Calculated properties

According to DFT (r2SCAN), MgAs$_4$ in P4$_1$2$_1$2 has an average on-site harmonic force constant for magnesium of 66 N/m and an average on-site harmonic force constant for arsenic of 152 N/m.

At the DFT (r2SCAN) level, SmPO4 in P21/c shows an average on-site harmonic force constant for samarium of 205 N/m, an average on-site harmonic force constant for phosphorus of 1023 N/m and an average on-site harmonic force constant for oxygen of 342 N/m.